Computed values

At the RPA+ on HSE06's orbitals level, migration of the nitrogen interstitial in rhombohedral lithium metatantalate (+3 charge state) (remark: In earlier runs, with structures that HSE06 relaxed itself, its barrier was 0.95 eV, so r2SCAN's may not suit this or the later methods; this method missed its lab check) shows a migration barrier (within the (0 0 1) plane) of 0.89 eV.
According to RPA+ on HSE06's orbitals, diffusion of the Al_{Zr}-V_{Zr} complex in monoclinic zirconium(IV) oxide (-5 charge state) (remark: The guest and the vacancy have formal charges of one sign, so they may repel, and be kept together only by the definition; this method missed its lab check) has a migration barrier (along [0 0 1]) of 1.92 eV.
According to HSE06 on a learned potential's paths, Zn migration by the interstitial mechanism in Zn8TeSe7 (space group F-43m) (charge: 2, path: the easiest) has a migration barrier of 0.57 eV.
At the r²SCAN level, migration of the palladium interstitial in hexagonal lanthanum sesquioxide (space group P-3m1) (+2 charge state) shows a migration barrier (within the (0 0 1) plane) of 1.60 eV and a upper bound on the migration barrier (in all three dimensions) of 2.63 eV.
At the CCSD(T) embedded in RPA+ level, migration of the nitrogen interstitial in aluminium arsenide (-1 charge state) shows a migration barrier (in all three dimensions) of 1.63 eV.
According to r²SCAN, migration of the carbon interstitial in indium monophosphide (+2 charge state) has a migration barrier (in all three dimensions) of 1.17 eV.
According to RPA+ on HSE06's orbitals, migration of the boron interstitial in zinc monoselenide (+1 charge state) (remark: this method missed its lab check) has a migration barrier (in all three dimensions) of 0.58 eV.
At the RPA+ on r2SCAN's orbitals level, gallium diffusion via vacancies in gallium mononitride (-3 charge state) (remark: not checked against measurements) shows a migration barrier (one hop, over the shortest distance, 3.18 Å) of 2.26 eV.
According to HSE06, Ga migration by the interstitial mechanism in SiGe (ordered zinc-blende, charge +1) has a migration barrier (in all three dimensions) of 1.47 eV.
At the r²SCAN level, Au migration by the interstitial mechanism in Al2O3 (space group R-3c) (corundum, charge +1) shows a migration barrier (in all three dimensions) of 1.22 eV.
According to RPA+ on r2SCAN's orbitals, migration of the boron interstitial in aluminium nitride (+3 charge state) (remark: this method missed its lab check) has a migration barrier (within the (0 0 1) plane) of 1.17 eV.
According to r2SCAN+rVV10 on a learned potential's paths, antimony diffusion via vacancies in SbTe (space group P-3m1) (path: the easiest) has a migration barrier of 1.69 eV.
At the r2SCAN on a learned potential's paths level, boron diffusion via vacancies in Mg2NiIr5B2 (space group P4/mbm) (path: the easiest) shows a migration barrier of 2.43 eV.
At the r2SCAN on a learned potential's paths level, migration of the oxygen interstitial in cubic antiperovskite Ca3GeO (ion charge: -2, path: the easiest) shows a migration barrier of 0.43 eV.
At the CCSD(T) embedded in RPA+ level, migration of the copper interstitial in tetragonal strontium titanium trioxide (+1 charge state) (remark: this method missed its lab check) shows a migration barrier (in all three dimensions) of 1.19 eV.
At the HSE06 on a learned potential's paths level, yttrium diffusion via vacancies in Y2Mn2O7 (space group Fd-3m) (ion charge: 3, path: the easiest) shows a migration barrier of 2.81 eV.